Ag2CuRhCl6 (space group No. 1)
functional: r2SCAN+rVV10
Cu-site Vzz: 3.19 ×10²¹ V/m²
asymmetry parameter of the electric field gradient at Cu: 0.03
Cu quadrupolar coupling constant CQ (absolute value): 17.0 MHz
highest Cu NQR frequency: 8.50 MHz
Rh-site Vzz: -2.24 ×10²¹ V/m²
asymmetry parameter of the electric field gradient at Rh: 0.36